According to r²SCAN, Hf3TiN (C2/m) has a Hf 5d PDOS at E_F (states/eV/Hf atom) of 0.98, a Ti 3d PDOS at E_F (states/eV/Ti atom) of 1.30 and a N 2p PDOS at E_F (states/eV/N atom) of 0.059.
At the r²SCAN level, Y3ScP4 (P2/c) (remark: metallic, and in good metals electrons carry most of the heat) shows a bulk modulus divided by modulus of rigidity of 1.43, a longitudinal acoustic velocity of 6.57 km/s, a transverse sound velocity of 3.95 km/s, a Debye velocity of 4.37 km/s, a T_Debye of 465 K and a glass limit of κ_lat of 1.0 W/(m K).
At the r2SCAN+U+rVV10 level, Tl2LaMnBr8 (P-1) shows an effective hole mass 14° away from the [011] direction of 1.1 m_e, an effective hole mass 8° away from the [01−1] direction of 1.2 m_e and a hole effective mass at 8° from the a axis of 6.3 m_e.
According to HSE, a native O interstitial in beta-Tl2TeO3 has a (-1/0) charge transition level above the VBM of 1.46 eV, a (-1/0) charge transition level below the CBM of 1.63 eV, a (-2/-1) charge transition level above the VBM of 1.60 eV and a (-2/-1) charge transition level below the CBM of 1.50 eV.
At the r2SCAN+rVV10 level, MgPaI6 (C2/m) shows a N_v at 300 K of 2.5e+21 per cm³, a VB1–VB2 splitting in the spin channel of the VBM of 1.14 eV and an energy offset to the valence-band maximum of the other spin channel of 1.17 eV.
At the r2SCAN+rVV10 level, amorphous Si51B35La14 oxide (remark: a learned potential made the glass) shows a density of 2.906 g/cc, an E of 54.634 GPa, a mean cationic coordination number ⟨CN⟩ of 4.064, an average bond distance of 1.762 angstrom and a formation energy per atom of -2.936 eV/atom.
At the GGA-PBEsol level, Cd4HgZnTe6 (P3m1) shows a lowest zone-center optical phonon frequency (negative if imaginary) of 17.00 cm^-1.
At the r2SCAN + spin-orbit coupling level, Ti4V9 (R-3m) shows a spin magnetization of 0.17 T.